Simulation summary

CoCu in P6_3/mmc
functional: r2SCAN meta-GGA
volume of the unit cell (Z = 2): 45.00 Å³

La6Pd5Rh in Immm
functional: r2SCAN meta-GGA
volume of the unit cell (Z = 2): 584.4 Å³

FLaN2Ti in Imm2
functional: r2SCANh
volume of the unit cell: 260.8 Å³
number of formula units Z: 4

In5P4Sb in Imm2
functional: DFT (PBEsol)
volume of the unit cell: 540.2 Å³
number of formula units Z: 2